Computed values

compound; space group; functional; result
Ir6TiZn5; Immm; r2SCAN meta-GGA; V/N 13.7 Å³ per atom
AuO3Y; Pbcm; r2SCAN meta-GGA; "Au–O nearest-neighbor distance 1.98 Å; Y–O nearest-neighbor distance 2.29 Å"